## BaCu2AlSe4 in I222, no. 23
r²SCAN+rVV10 results
wavelength of the reflectance dip: 710 nm
dip reflectivity R_dip: 12 %

## Cu8Zn2Al in C2/m
DFT (r2SCAN) results
wavelength of the reflectance dip: 470 nm
dip reflectivity R_dip: 39 %

## CaZn2GaGe in Imm2, no. 44
DFT (r2SCAN) results
wavelength of the reflectance dip: 740 nm
dip reflectivity R_dip: 46 %

## BaSrAuSi3 in Fmmm, no. 69
DFT (r2SCAN) results
wavelength of the reflectance dip: 730 nm
dip reflectivity R_dip: 38 %

## AgAuZn6 in P-6m2, no. 187
DFT (r2SCAN) results
wavelength of the reflectance dip: 740 nm
dip reflectivity R_dip: 53 %

## Sr2Zn3Al in Fmmm, no. 69
DFT (r2SCAN) results
wavelength of the reflectance dip: 430 nm
dip reflectivity R_dip: 26 %

## Sc4C2Bi in R-3m, no. 166
DFT (r2SCAN) results
wavelength of the reflectance dip: 440 nm
dip reflectivity R_dip: 35 %

## La3ScP5 in P63/mcm, no. 193
DFT (r2SCAN) results
wavelength of the reflectance dip: 480 nm
dip reflectivity R_dip: 36 %

## ScHfNiCu in F-43m, no. 216
DFT (r2SCAN) results
wavelength of the reflectance dip: 390 nm
dip reflectivity R_dip: 32 %

## Hf3Te4 in P63/m, no. 176
r²SCAN+rVV10 results
wavelength of the reflectance dip: 650 nm
dip reflectivity R_dip: 29 %

## Mg5Ag6Au in Immm, no. 71
DFT (r2SCAN) results
wavelength of the reflectance dip: 540 nm
dip reflectivity R_dip: 64 %

## MgTaCoRu in F-43m, no. 216
DFT (r2SCAN) results
wavelength of the reflectance dip: 490 nm
dip reflectivity R_dip: 47 %

## BaSrCa2Ni in P4/mmm, no. 123
DFT (r2SCAN) results
wavelength of the reflectance dip: 430 nm
dip reflectivity R_dip: 52 %

## Zr6In2N in Fm-3m, no. 225
DFT (r2SCAN) results
wavelength of the reflectance dip: 670 nm
dip reflectivity R_dip: 42 %

## MoGeAs in C2/m
DFT (r2SCAN) results
wavelength of the reflectance dip: 690 nm
dip reflectivity R_dip: 45 %

## Mg8PtAu2 in C2/m
DFT (r2SCAN) results
wavelength of the reflectance dip: 660 nm
dip reflectivity R_dip: 68 %

## SrAg6Sb2 in P4/mmm, no. 123
DFT (r2SCAN) results
wavelength of the reflectance dip: 610 nm
dip reflectivity R_dip: 42 %

## Y2Ir2Ag in Immm, no. 71
DFT (r2SCAN) results
wavelength of the reflectance dip: 450 nm
dip reflectivity R_dip: 43 %

## SrMg2Zn2Si2 in R-3m, no. 166
DFT (r2SCAN) results
wavelength of the reflectance dip: 650 nm
dip reflectivity R_dip: 42 %

## NbCrPt2 in P4/mmm, no. 123
DFT (r2SCAN) results
wavelength of the reflectance dip: 720 nm
dip reflectivity R_dip: 53 %

## Sc5Pt4Sn in P4/mmm, no. 123
DFT (r2SCAN) results
wavelength of the reflectance dip: 400 nm
dip reflectivity R_dip: 29 %

## Co7Pt in Fm-3m, no. 225
DFT (r2SCAN) results
wavelength of the reflectance dip: 500 nm
dip reflectivity R_dip: 60 %

## Sc6SiS5 in C2/m, no. 12
DFT (r2SCAN) results
wavelength of the reflectance dip: 660 nm
dip reflectivity R_dip: 17 %

## PuBr2 in P-3m1, no. 164
r²SCAN+rVV10 results
wavelength of the reflectance dip: 420 nm
dip reflectivity R_dip: 9 %

## BaInGeF in P4/nmm, no. 129
r²SCAN+rVV10 results
wavelength of the reflectance dip: 470 nm
dip reflectivity R_dip: 43 %

## MgRu2B2 in P4/mbm, no. 127
DFT (r2SCAN) results
wavelength of the reflectance dip: 420 nm
dip reflectivity R_dip: 33 %

## V4Mo2Al3C3 in C2/c, no. 15
DFT (r2SCAN) results
wavelength of the reflectance dip: 540 nm
dip reflectivity R_dip: 42 %

## DyAl2Si2 in P-3m1, no. 164
DFT (r2SCAN) results
wavelength of the reflectance dip: 600 nm
dip reflectivity R_dip: 45 %

## Zr3Zn11 in Immm, no. 71
DFT (r2SCAN) results
wavelength of the reflectance dip: 430 nm
dip reflectivity R_dip: 43 %

## LaY3Rh4 in R-3m, no. 166
DFT (r2SCAN) results
wavelength of the reflectance dip: 490 nm
dip reflectivity R_dip: 38 %

## Ta2WRh in P4/mmm, no. 123
DFT (r2SCAN) results
wavelength of the reflectance dip: 700 nm
dip reflectivity R_dip: 58 %

## LaNiB4 in I4/mmm
DFT (r2SCAN) results
wavelength of the reflectance dip: 510 nm
dip reflectivity R_dip: 38 %